{"formula": "ruthenium carbide Ru2C", "sg": "Pnnm, No. 58", "xc": "AM05", "cell volume (6 atoms) [Å³]": 66.43}
{"formula": "BaCd4La intermetallic", "sg": "F-43m, No. 216", "xc": "PET-MAD-S 1.6 (machine-learned potential)", "cell volume [Å³]": 658.9, "number of formula units Z": 4}
{"formula": "V2N", "sg": "Pnnm", "xc": "GGA-PBE", "cell volume [Å³]": 62.82, "number of formula units Z": 2}
{"formula": "Ti3CuAl2 intermetallic", "sg": "P3m1, No. 156", "xc": "AM05", "cell volume (6 atoms) [Å³]": 93.70}
{"formula": "lanthanum iron carbide LaFe2C2", "sg": "Fddd, No. 70", "xc": "r²SCAN", "cell volume (40 atoms) [Å³]": 483.2}
{"formula": "potassium lanthanum titanium oxide KLaTi2O6", "sg": "P4/mmm, No. 123", "xc": "GGA-PBE", "cell volume [Å³]": 121.8, "number of atoms in the cell": 10}
{"formula": "RbLi2BiBr3Cl3", "sg": "P1, No. 1", "xc": "AM05", "cell volume [Å³]": 313.9, "number of atoms in the cell": 10, "volume per atom [Å³]": 31.39}
{"formula": "magnesium beryllium zinc selenide MgBeZn2Se4", "sg": "I-42m, No. 121", "xc": "MACE-MPA-0 (machine-learned potential)", "cell volume [Å³]": 364.2, "number of formula units Z": 2}
{"formula": "Mn2OCl2", "sg": "Fdd2, No. 43", "xc": "r²SCAN", "cell volume (40 atoms) [Å³]": 718.0}
{"formula": "tin zinc telluride SnZnTe2", "sg": "P63mc, No. 186", "xc": "rev-vdW-DF2", "cell volume [Å³]": 268.4, "number of formula units Z": 2}
{"formula": "monoclinic NaNiO2", "xc": "GGA-PBE", "cell volume [Å³]": 81.93, "number of formula units Z": 2}
{"formula": "BiSbAs2O8", "sg": "Pm", "xc": "DFT-LDA", "cell volume (12 atoms) [Å³]": 169.3}
{"formula": "GeBi4Te7", "sg": "P-3m1", "xc": "rVV10", "cell volume [Å³]": 417.4, "number of formula units Z": 1, "volume per atom [Å³]": 34.78}
{"formula": "Mn2GeO6", "sg": "P-31m, No. 162", "xc": "r²SCAN", "cell volume (9 atoms) [Å³]": 81.00}
{"formula": "SnN3Cl", "sg": "P21/m, No. 11", "xc": "r²SCAN", "cell volume (10 atoms) [Å³]": 174.6}
{"formula": "(Se8IBr)(IBr)", "sg": "P1, No. 1", "xc": "optB86b-vdW", "cell volume [Å³]": 346.4, "number of formula units Z": 1, "volume per atom [Å³]": 28.87}